Simulation summary

Task: estimate the r2SCAN+rVV10 with HSE06 band edges result for a Zr substitutional on Y (Zr_{Y}) in orthorhombic BaYCuTe3 (Cmcm) (remark: further charges may be stable).
Answer: E_ZPL (hole capture, initial charge 0) 0.81 eV, relaxation energy E_rel (hole capture, initial charge 0) 0.18 eV, emission peak energy for radiative hole capture in charge state 0 0.64 eV and emission linewidth at room temperature for hole capture by the 0 charge state 0.22 eV

Q: What does r2SCAN+rVV10 with HSE06 band edges give for antisite Cs on the Cd sublattice (Cs_{Cd}) in orthorhombic CsYCdSe3 (Cmcm)?
A: The zero-phonon line for electron capture in charge state 0 is 2.10 eV, the relaxation energy for electron capture in charge state 0 is 0.69 eV, the average phonon energy for electron capture in charge state 0 is 18 meV, the lower limit of the Huang-Rhys parameter for electron capture at q = 0 is 38.9, the classical nonradiative multiphonon (NMP) barrier for electron capture in charge state 0 is 0.73 eV and the emission maximum assuming radiative electron capture by a center of charge 0 is 1.42 eV.